First-principles data

1. Ba2GdTaO6 [Fm-3m, cubic]: DFT-r2SCAN closest Ta–O contact distance 1.99 Å, closest Gd–O contact distance 2.27 Å, closest Ba–O contact distance 3.02 Å